* hexagonal Ru$_3$Co (P6$_3$/mmc, #194): r2SCAN unit cell volume 102.2 Å³, number of atoms in the cell 8
* Mo5N4 (P3m1): r2SCAN unit cell volume (Z = 8) 770.4 Å³, volume per atom 10.70 Å³
* rhombohedral As: HSEsol (remark: it relaxed far from the starting structure) unit cell volume (hexagonal axes, 6 atoms) 162.7 Å³
* HfZr2Se6 (R-3): rVV10 unit cell volume (hexagonal axes) 700.7 Å³, number of atoms in the cell 27
* orthorhombic AuPdCa$_2$ (Cmmm, #65): r2SCAN unit cell volume 180.2 Å³, number of formula units Z 2
* orthorhombic InScS$_3$ (Cmc2$_1$, #36): LDA unit cell volume (20 atoms) 440.4 Å³, volume per atom 22.02 Å³
* Li2MgHfS4 (C2/m): r2SCAN+rVV10 unit cell volume (16 atoms) 280.5 Å³
* monoclinic Ga$_2$Ag$_2$Te$_3$Se (C2, #5): r2SCAN+rVV10 unit cell volume (16 atoms) 458.4 Å³, volume per atom 28.65 Å³
* rock-salt KBr (Fm-3m): HSEsol unit cell volume 281.0 Å³, number of atoms in the cell 8
* rhombohedral Ga$_2$S$_3$ (R3m, #160): r2SCAN+rVV10 unit cell volume (hexagonal axes, Z = 3) 300.3 Å³
* cubic Al$_6$CuRu (Fm$\bar{3}$m, #225): r2SCAN unit cell volume 456.4 Å³, number of atoms in the cell 32, volume per atom 14.26 Å³
* cubic Y$_4$Sb$_2$Se$_3$ (P$\bar{4}$3m, #215): PET-OMat-S+D3(BJ) (machine-learned potential) unit cell volume (Z = 1) 316.4 Å³